Computed values

compound, symmetry, system, method, result
BaCr2Se4, Pmmn, -, r2SCAN+rVV10, Ba 5p orbital occupancy per atom 6.0; occupied Ba 5p band centre relative to the VBM -13.20 eV; Cr 3d orbital occupancy per atom 4.7; occupied Cr 3d band centre relative to the VBM -2.09 eV; Se 4p orbital occupancy per atom 4.8; occupied Se 4p band centre relative to the VBM -2.63 eV
DyCu3Mn4O12, Im-3, -, "r2SCAN, with independent particles", imaginary part of the film's refractive index at 193 nm 0.94; film refractive index at 193 nm 1.65
TaHfS2Se2, P-3m1, "substitutional iodine on the selenium site, 1 in every 8 substituted", rVV10, average DOS within approximately ±0.4 eV of the Fermi level 0.347 states/eV per atom
Mg2TeSe, I-42d, -, r2SCAN and r2SCAN+rVV10, largest electro-optic tensor element rij 0.68 pm/V; max. electro-optic FOM (n³r) 6.86 pm/V; largest electro-optic n³r normalised to the permittivity along the field 0.97 pm/V
In2Pt2Mg3, R-3m, -, PBEsol, V/N 18.9 Å^3/atom
In3SbTe2 (103) surface, Immm, -, r2SCAN+rVV10, work function Φ 4.33 eV
ScLaO2, R-3m, at 12 GPa, PBEsol+SOC, calculated Eg 0.00 eV
Au3ScO6, P-1, -, r²SCAN, net spin moment 0.00 Bohr magnetons per atom